LaYRhAl4Si2 [I4mm] / r2SCAN / unit cell volume (Z = 2): 352.4 Å³ / volume per atom: 19.58 Å³
La2Co2S5 [Cmc21] / r2SCAN+rVV10 / unit cell volume: 732.2 Å³ / number of atoms in the cell: 36
FeCu₂Zn [#123] / PBEsol (remark: doubtful) / cell volume (Z = 1): 47.08 Å³ / volume per atom: 11.77 Å³
Na₄Mg₄RuBi₃ [#2] / r2SCAN / unit-cell volume (Z = 2): 654.2 Å³ / volume per atom: 27.26 Å³
NbSnO₄ [#65] / SevenNet-0 (machine-learned potential) / unit cell volume (Z = 2): 149.6 Å³
trigonal Li₂ZrF₆ / HSEsol / unit cell volume: 97.29 Å³ / number of atoms in the cell: 9
KMnGa₃ [#221] / r2SCAN / unit cell volume (Z = 1): 105.9 Å³ / volume per atom: 21.17 Å³
monoclinic NiP₂ [#15] / vdW-DF-cx / volume of the unit cell: 173.4 Å³ / number of formula units Z: 4
millerite (NiS) / optB86b-vdW / cell volume V (hexagonal axes): 245.1 Å³ / number of formula units Z: 9 / volume per atom: 13.61 Å³
MgHgPbSnTe₄ [#10] / MACE-MPA-0 (machine-learned potential) / volume of the unit cell: 249.5 Å³ / number of formula units Z: 1
Mn₂Pd₇I [#139] / r2SCAN / volume of the conventional unit cell (Z = 4): 690.0 Å³ / volume per atom: 17.25 Å³
Cd₄S₂SeTe [#121] / optB86b-vdW+U / cell volume V: 456.8 Å³ / number of atoms in the cell: 16